* Dy2Te4O11 in C2/c: r²SCAN K_0 63 GPa
* Sc4GeSe3 in Cmmm: HISS K_0 87 GPa
* RuAl2 in Fddd, 2 GPa: PBEsol K_0 189 GPa
* Li2GeO3 in Imm2: MACE-MPA-0 (machine-learned potential) K_0 74 GPa
* Ba2SrAl2P4 in C2/m: r2SCAN+rVV10 K_0 47 GPa
* BaSr2AlO4F in I4/mcm: r²SCAN K_0 100 GPa
* Zr6TaIn5 in Cmmm: r²SCAN K_0 105 GPa
* MgCuZn11 in C2/m: r²SCAN K_0 88 GPa
* Ti2Pd10AgAu5In2 in C2/m: r²SCAN K_0 163 GPa
* C7H17EuO11 in P-1: r2SCAN+rVV10 K_0 31 GPa
* La2Mn2Si2N in C2/m: r²SCAN K_0 86 GPa
* Co2SeS3 in P21: r²SCAN K_0 110 GPa